We ran DFT (r2SCAN) on Ruddlesden-Popper Ba₂SnO₄ (I4/mmm, no. 139) (carriers: electrons, per-atom: 0.1) and found that its r2SCAN superconducting Tc for n-type doping of 0.1 electrons/atom is 14.7 K, its Tc (anisotropic, r2SCAN, 0.1 e⁻/atom doping) is 33.7 K, its e-ph coupling parameter for 0.1 excess electrons per atom using the r²SCAN functional is 0.89 and its α²F-weighted log-average phonon energy from r2SCAN with 0.1 excess electrons per atom is 22.7 meV.